First-principles data

CaAl2HfO6 (P4/mmm) / MACE-MPA-0 (machine-learned potential) / unit cell volume: 99.79 Å³ / number of formula units Z: 1
Mg3Se2S (Pm, No. 6) / PET-OMAD-S (machine-learned potential) / cell volume (12 atoms): 298.7 Å³
In4Al3P6Bi (Cm, No. 8) / DFT-LDA / unit cell volume: 666.7 Å³ / number of formula units Z: 2
Na3Ga (P4/mmm, No. 123) / MS-B86bl / unit cell volume: 118.8 Å³ / number of formula units Z: 1
Hf2S (P-3m1) / N12 / unit cell volume: 55.40 Å³ / number of atoms in the cell: 3
InVMoO7 (R3, No. 146) / r²SCAN / conventional cell volume (hexagonal axes, 30 atoms): 569.1 Å³
Sc6Ru2Ga (Immm, No. 71) / r²SCAN / unit-cell volume: 736.2 Å³ / number of formula units Z: 4 / volume per atom: 20.45 Å³
Ba3YTi2O9 (P-3m1, No. 164) / r²SCAN / cell volume: 212.4 Å³ / number of formula units Z: 1
Li2Co5F12 (P-1, No. 2) / GGA-PBE / unit-cell volume (19 atoms): 220.8 Å³ / volume per atom: 11.62 Å³
TiO2(B) (C2/m) / r²SCAN / cell volume (Z = 8): 285.4 Å³
Cu7AgP4 (P-43m) / HSE / volume of the unit cell: 172.6 Å³ / number of atoms in the cell: 12
Ag10PtAu (Fmmm, No. 69) / MACE-MPA-0 (machine-learned potential) / unit cell volume (48 atoms): 850.3 Å³